Computed values

1. SrV2O6 in C222: r2SCAN electronic dielectric constant 3.65, index of refraction (n) 1.91, optical anisotropy Δn 0.086, sub-gap reflectivity R 0.098, αe 14.6 Å³ per formula unit, wavenumber of the highest-lying longitudinal polar phonon 1043 cm-1